Simulation summary

NaTiO2 (R3m) by DFT-r2SCAN -> cell volume (hexagonal axes, Z = 3) 126.9 Å³, volume per atom 10.58 Å³
cadmium dichloride (CdCl2) (R-3m) by r2SCAN+rVV10 -> unit cell volume (hexagonal axes) 222.0 Å³, number of formula units Z 3
TiAl3 (Pmm2) by DFT-r2SCAN -> volume of the unit cell 63.72 Å³, number of formula units Z 1
aluminium arsenide (AlAs) by PET-OMat-S (machine-learned potential) -> conventional cell volume 188.4 Å³, number of formula units Z 4, volume per atom 23.55 Å³
NiZnGa (P42/mmc) by DFT-r2SCAN -> unit cell volume (Z = 2) 88.42 Å³
SnPtSSe3 (Pm) by PBE+D3(BJ) -> volume of the unit cell 130.8 Å³, number of atoms in the cell 6
SnSi (Amm2) by DFT-HSE06 -> volume of the conventional unit cell (8 atoms) 216.3 Å³
Ba2HfO4 (I4/mmm) by CHGNet 0.3.0 (machine-learned potential) -> cell volume (14 atoms) 240.2 Å³, volume per atom 17.16 Å³
SnOS (P213) by DFT-PBE -> volume of the unit cell 196.1 Å³, number of formula units Z 4
MgGeS2 (P63mc) by r2SCAN+rVV10 -> unit cell volume 180.8 Å³, number of atoms in the cell 8
CaBiO2I (I4mm) by DFT-r2SCAN -> unit cell volume 216.1 Å³, number of atoms in the cell 10, volume per atom 21.61 Å³
Ir4Cu (I4/m) by DFT-r2SCAN -> cell volume V 138.4 Å³, number of atoms in the cell 10, volume per atom 13.84 Å³
La3Po4 (I41/amd) by DFT-r2SCAN -> unit cell volume 1116 Å³, number of formula units Z 4, volume per atom 39.84 Å³
columbium (Nb) by DFT-PBE -> unit cell volume (2 atoms) 36.38 Å³
K7P3 (P63/mmc) by r2SCAN+rVV10 -> cell volume V (20 atoms) 635.4 Å³
Pd3Ag (Pmm2) by DFT-r2SCAN -> volume of the unit cell 62.00 Å³, number of formula units Z 1, volume per atom 15.50 Å³